First-principles data

When PdInTe2 in P-3m1 is calculated with r2SCAN+rVV10, the conventional cell volume is 236.5 Å³ and the number of atoms in the cell is 8.

We ran r2SCAN+U on BaMo(BO3)2 in P-1 and found that its conventional cell volume is 127.3 Å³ and its number of formula units Z is 1.

When Cr3PdN in Pm-3m is calculated with HSE06, the conventional cell volume (5 atoms) is 54.48 Å³.

We ran PBEsol on Ni2TlS2 in I4/mmm and found that its conventional cell volume is 173.3 Å³, its number of formula units Z is 2 and its volume per atom is 17.33 Å³.

We ran SevenNet-0 (machine-learned potential) on Ba2BiNbO6 in Pmm2 and found that its conventional cell volume is 183.2 Å³ and its number of formula units Z is 1.

We ran PBE+D3(BJ) on BiNbC2 in P63mc and found that its conventional cell volume is 146.7 Å³ and its number of formula units Z is 2.

When Ta2NbC3 in Immm is calculated with r²SCAN, the conventional cell volume is 133.9 Å³, the number of atoms in the cell is 12 and the volume per atom is 11.16 Å³.

When zinc telluride in P6_3/mmc is calculated with MACE-MPA-0 (machine-learned potential), the conventional cell volume is 96.70 Å³, the number of atoms in the cell is 4 and the volume per atom is 24.18 Å³.

When Al4BNPAs3 in Cm is calculated with LC-ωPBE, the conventional cell volume (Z = 2) is 347.1 Å³ and the volume per atom is 17.36 Å³.

We ran r²SCAN on Nb2HgZn2Al2Si2 in Cmcm and found that its conventional cell volume (Z = 16) is 2362 Å³.

We ran r²SCAN on yttrium orthoaluminate in Cmcm and found that its conventional cell volume is 203.4 Å³ and its number of atoms in the cell is 20.

When RuCoVSi6 in P3m1 is calculated with PBE, the conventional cell volume is 129.4 Å³ and the number of atoms in the cell is 9.